Computed values

Ba2Cu(BO3)2 (C2/m) by r2SCAN meta-GGA => bulk modulus divided by modulus of rigidity 2.56, longitudinal speed of sound 4.69 km/s, transverse sound velocity 2.38 km/s, average sound speed v_avg 2.67 km/s, characteristic Debye temperature Θ 332 K, κL,min 0.92 W m-1 K-1
tetragonal SnAuCu₂Se₄ (I4̄2m) by r2SCAN meta-GGA (remark: metallic, and in good metals electrons carry most of the heat) => bulk modulus divided by modulus of rigidity 3.70, longitudinal speed of sound 3.68 km/s, transverse sound velocity 1.64 km/s, average sound speed v_avg 1.85 km/s, characteristic Debye temperature Θ 192 K, κL,min 0.47 W m-1 K-1
orthorhombic La₅Ge₂Sb₂ (Cmce) by r2SCAN+rVV10 (remark: metallic, and in good metals electrons carry most of the heat) => bulk modulus divided by modulus of rigidity 2.03, longitudinal speed of sound 3.33 km/s, transverse sound velocity 1.82 km/s, average sound speed v_avg 2.02 km/s, characteristic Debye temperature Θ 192 K, κL,min 0.39 W m-1 K-1
triclinic CrAgF₆ (P1̄) by r2SCAN+U => bulk modulus divided by modulus of rigidity 1.83, longitudinal speed of sound 3.47 km/s, transverse sound velocity 1.95 km/s, average sound speed v_avg 2.17 km/s, characteristic Debye temperature Θ 276 K, κL,min 0.75 W m-1 K-1
tetragonal Pa₂BaNa₂O₇ (I4/mmm) by r2SCAN meta-GGA => bulk modulus divided by modulus of rigidity 1.93, longitudinal speed of sound 4.84 km/s, transverse sound velocity 2.68 km/s, average sound speed v_avg 2.98 km/s, characteristic Debye temperature Θ 350 K, κL,min 0.88 W m-1 K-1
rhombohedral CoFe₃La₂ (R3̄m) by r2SCAN meta-GGA (remark: metallic, and in good metals electrons carry most of the heat) => bulk modulus divided by modulus of rigidity 2.91, longitudinal speed of sound 3.89 km/s, transverse sound velocity 1.89 km/s, average sound speed v_avg 2.12 km/s, characteristic Debye temperature Θ 242 K, κL,min 0.63 W m-1 K-1
cubic PtFeBa₂O₆ (Fm3̄m) by r2SCAN+U (remark: metallic, and in good metals electrons carry most of the heat) => bulk modulus divided by modulus of rigidity 1.93, longitudinal speed of sound 5.90 km/s, transverse sound velocity 3.27 km/s, average sound speed v_avg 3.64 km/s, characteristic Debye temperature Θ 460 K, κL,min 1.2 W m-1 K-1
hexagonal GaAu₃Sr (P6₃/mmc) by r2SCAN meta-GGA (remark: metallic, and in good metals electrons carry most of the heat) => bulk modulus divided by modulus of rigidity 4.04, longitudinal speed of sound 3.00 km/s, transverse sound velocity 1.29 km/s, average sound speed v_avg 1.46 km/s, characteristic Debye temperature Θ 155 K, κL,min 0.40 W m-1 K-1